Computed values

Q: What does the study of a defect in HSE06 (with r²SCAN's lattice and size correction) give for the point defect I_O in rhombohedral samarium oxyfluoride (remark: 4f levels left out)?
A: The HSE06 donor charge transition level below the conduction band minimum is 1.09 eV, the defect acceptor ionization energy EA − EV calculated with HSE06 is 5.51 eV and the HSE06 trap depth of the deepest defect level, relative to the nearest band edge is 1.09 eV.